DFT results

At the r2SCAN level, tetragonal Al₂ZnCu₉ (P4/mmm, #123) shows an E_above_hull of 7 meV/atom, a cohesive energy per atom of 3.79 eV per atom, a DOS at the Fermi level of 0.31 per eV per atom, a band-structure Sommerfeld coefficient γ_band of 8.8 mJ/(mol K²) and a mass density of 7.96 g/cm^3.
At the a learned potential, harmonic, at constant volume, without any electrons' part, on a structure that the potential relaxed and DFT didn't level, tetragonal Pd₄Lu₅La₂ (I4/mmm, #139) (element: La) shows a MLIP harmonic C_V(298 K) of 271 J/(mol K).